First-principles data

r2SCAN predicts that ZrScY$_2$P$_4$ (space group P2/m) has a unit cell volume of 164.6 Å³ and a number of atoms in the cell of 8.
r2SCAN predicts that Ni$_2$PtFe$_2$Mn (space group C2/m) has a cell volume of 150.7 Å³ and a number of atoms in the cell of 12.
rVV10 gives TaO2(OCN) (space group Pc) a unit cell volume (Z = 2) of 180.6 Å³.
LDA gives CsSeS (space group P$\bar{1}$) a unit-cell volume (6 atoms) of 192.8 Å³.
r2SCAN predicts that RhYLiP (space group F$\bar{4}$3m) has a unit cell volume of 248.2 Å³ and a number of formula units Z of 4.
r²SCAN+rVV10 gives ScTa3O9 (space group C2/c) a unit cell volume (Z = 4) of 837.2 Å³.
PET-OMat-S (machine-learned potential) predicts that gamma-vanadium dihydride has a cell volume of 74.79 Å³ and a number of formula units Z of 4.
CHGNet 0.3.0 (machine-learned potential) gives L11 PtCo a unit cell volume (hexagonal axes, Z = 3) of 81.66 Å³.
r2SCAN gives TiCrN$_2$ (space group R$\bar{3}$m) a conventional cell volume (hexagonal axes) of 110.0 Å³ and a number of atoms in the cell of 12.
r2SCAN gives SnScTh (space group I4/mmm) a volume of the unit cell of 335.6 Å³ and a number of atoms in the cell of 12.
PBEsol predicts that SnPb$_5$SeS$_5$ (space group Pm) has a cell volume V of 308.5 Å³ and a number of formula units Z of 1.
PET-OMAD-S (machine-learned potential) gives Hf2MoN3 (space group Immm) a unit cell volume (Z = 2) of 130.9 Å³.
PBE+D3(BJ) predicts that Pt$_2$TiSe$_6$ (space group P$\bar{3}$m1) has a unit cell volume (Z = 1) of 184.5 Å³.
r2SCAN predicts that SnInBa (space group P6$_3$/mmc) has a conventional cell volume of 419.9 Å³ and a number of formula units Z of 4.
PBEsol gives PbGa$_2$Mg$_4$Ba (space group P4/mmm) a unit-cell volume (Z = 1) of 204.9 Å³.
r²SCAN+rVV10 gives Ce4N2Te3 (space group C2/m) a unit cell volume of 488.5 Å³, a number of formula units Z of 2 and a volume per atom of 27.14 Å³.